DFT results

Within EAM (force field), Pd3Co3Pt2Ni2 (space group P4mm) is found to have a cell volume V of 129.5 Å³ and a number of atoms in the cell of 10.
rock-salt caesium fluoride was studied in PET-OMAD-S (machine-learned potential), where its cell volume V equals 210.2 Å³ and its number of atoms in the cell equals 8.